DFT results

- SrCaMgAsP (space group Cmc21): HSE06 + SOC intrinsic Seebeck coefficient along the a axis at 900 K -778 uV/K, undoped thermopower at 900 K with ∇T along b -485 uV/K, undoped c-axis Seebeck coefficient at 900 K 358 uV/K
- rhombohedral BiSbTe2S (space group R3m, rhombohedral): HSE06 + SOC intrinsic Seebeck coefficient along the a axis at 900 K -60 uV/K, undoped c-axis Seebeck coefficient at 900 K 189 uV/K
- trigonal Na2PdC2 (space group P-3m1, trigonal): r²SCAN + SOC (remark: The undoped crystal's own electrons and holes change the coefficient by 10 μV/K or more up to 10¹⁹ per cm³ at 900 K, and the second set's often at heavier doping and lower temperature too. Those values hang on the gap, and on giving electrons and holes the same relaxation time. r2SCAN usually makes a gap too narrow. HSE06 gives these bands a gap of 1.49 eV) intrinsic thermopower at 600 K -425 uV/K, intrinsic thermopower at 900 K -290 uV/K
- triclinic C16H8Cl2Cu2N4O2 (space group P-1, triclinic): HSE06 + SOC (remark: The electrons are so heavy that they may hop rather than move in bands, which the calculation assumes) intrinsic Seebeck coefficient along the direction of highest electrical conductivity at 600 K 569 uV/K, intrinsic Seebeck coefficient along the direction of highest electrical conductivity at 900 K 462 uV/K, thermoelectric power of the undoped crystal along its second-best conducting axis at 600 K -650 uV/K, thermoelectric power of the undoped crystal along its second-best conducting axis at 900 K -446 uV/K, Seebeck coeff. (intrinsic, 3rd most conductive direction, 600 K) 431 uV/K, Seebeck coeff. (intrinsic, 3rd most conductive direction, 900 K) 298 uV/K